{"formula": "C3H3BrN2O3", "sg": "P21/m", "case": "at p = 4 GPa", "xc": "CAM-B3LYP", "theoretical energy band gap [eV]": 6.9}
{"formula": "RbAg2PSe3S", "sg": "Cm", "xc": "r²SCAN with spin–orbit coupling", "spin splitting of the valence band [meV]": 0.00, "linear-in-k valence-band spin-splitting parameter [eV Å]": 0.12, "spin-orbit-induced spin splitting in the conduction band [meV]": 0.00, "conduction-band spin-splitting coefficient α [eV Å]": 0.11}
{"formula": "ZrTiSe4", "sg": "P2/m", "case": "-3% strain along the [010] axis, no transverse cell relaxation", "xc": "rVV10", "average nearest-neighbour interatomic distance [Å]": 2.614, "shortest Se–neighbor distance in the first coordination shell [Å]": 2.589, "maximum first-shell Se–neighbour separation r_max [Å]": 2.702}
{"formula": "Mg2AuZn", "sg": "P21/m", "xc": "r²SCAN", "stiffness coefficient c46 [GPa]": 2.9}
{"formula": "Sc4OsCl4", "sg": "C2/c", "xc": "r²SCAN", "electron effective mass at 23° from the normal to the ab plane [m_e]": 3.4, "conduction-band effective mass along b [m_e]": 5.0, "electron effective mass me* at 5° to [10−1] [m_e]": 6.4}
{"formula": "BaP10", "sg": "Cmc21", "xc": "r²SCAN", "mean vibrational wavenumber of the Ba sublattice [1/cm]": 63, "mean vibrational wavenumber of the P sublattice [1/cm]": 290}
{"formula": "OsBrCl6", "sg": "C2/c", "xc": "r²SCAN+rVV10", "magnetization M [μB/atom]": 0.0}
{"formula": "LiScPtSi", "sg": "F-43m", "xc": "HSE06", "theoretical direct gap Eg^dir [eV]": 2.02, "theoretical band gap including spin-orbit coupling [eV]": 1.56, "theoretical Eg^dir (with SOC) [eV]": 1.86}
{"formula": "ScTi2Ni3", "sg": "P4/mmm", "xc": "r²SCAN", "remark": "metallic, and in good metals electrons carry most of the heat", "Pugh's ductility index (B/G)": 2.79, "vl [km/s]": 5.90, "shear sound velocity [km/s]": 2.91, "mean sound velocity vm [km/s]": 3.27, "T_Debye [K]": 401, "minimum lattice contribution to the thermal conductivity [W/mK]": 1.1}
{"formula": "FeNi2AuN", "sg": "P4/mmm", "xc": "r²SCAN", "DOS(EF) [per eV per atom]": 0.60}
{"formula": "Hf3Mn2Si4", "sg": "C2/m", "xc": "r²SCAN", "orbital-resolved DOS at EF for Hf 5d (eV⁻¹ per Hf atom)": 0.60, "orbital-resolved DOS at EF for Mn 3d (eV⁻¹ per Mn atom)": 0.89, "orbital-resolved DOS at EF for Si 3p (eV⁻¹ per Si atom)": 0.11}
{"formula": "HfSiSe0.75S0.25", "sg": "P4/nmm", "case": "random alloy", "xc": "r²SCAN+rVV10", "ΔH_mix [meV atom⁻¹]": 6.4, "interaction parameter Ω [eV per shared site]": 0.102, "density ρ [g cm⁻³]": 8.60, "volume expansion relative to Vegard's rule [%]": 0.1}
{"formula": "PuOs2", "sg": "Fd-3m", "xc": "r²SCAN", "site-projected magnetic moment of Pu [Bohr magnetons]": 4.74, "site-projected magnetic moment of Os [Bohr magnetons]": -0.54}
{"formula": "Y2CmN3", "sg": "P-3m1", "xc": "r²SCAN", "n(Y 4d) per atom summed over filled states": 1.4, "centre of gravity of the occupied Y 4d states with respect to the Fermi energy [eV]": -2.55, "Cm 6d orbital occupancy per atom": 1.5, "occupied Cm 6d band center relative to the Fermi level [eV]": -2.62, "Cm 5f orbital occupancy per atom": 7.1, "occupied Cm 5f band center relative to the Fermi level [eV]": -2.29}
{"formula": "SrSc(PO4)2", "sg": "C2/m", "xc": "r²SCAN", "spontaneous magnetization [T]": 0.070}
{"formula": "LiSrN", "sg": "P42/mmc", "case": "holes", "xc": "r²SCAN with spin–orbit coupling", "remark": "The undoped crystal's own electrons and holes change the coefficient by 10 μV/K or more up to 10¹⁸ per cm³ at 600 K and up to 10¹⁹ at 900 K, and the second set's often at heavier doping and lower temperature too. Those values, of which some even have their sign reversed, hang on the gap, and on giving electrons and holes the same relaxation time. r2SCAN usually makes a gap too narrow. HSE06 gives these bands a gap of 1.14 eV", "maximum power factor divided by relaxation time at room temperature [×10¹⁰ W/(m K² s)]": 6.4, "maximum power factor divided by relaxation time at 600 K [×10¹⁰ W/(m K² s)]": 16, "maximum power factor divided by relaxation time at 900 K [×10¹⁰ W/(m K² s)]": 27}